Computed values

r²SCAN gives hexagonal CaMgAu intermetallic (space group P-62m) an ε2 at 3 eV excluding the intraband (Drude) term of 4.6 and an ε2 at 5 eV excluding the intraband (Drude) term of 4.4.